Within r2SCAN, the (031) facet of scandium monoxide (ScO) [Pmmn] is found to have a r2SCAN molecular adsorption energy of NH3 of -1.11 eV.
a GdHg2(10-11) slab [P6/mmm] was studied in r2SCAN, where its r2SCAN molecular adsorption energy of NH3 equals -1.10 eV.
a Ba2CuZn(0001) slab [P6_3/mmc] was studied in r2SCAN, where its r2SCAN molecular adsorption energy of NH3 equals -0.49 eV.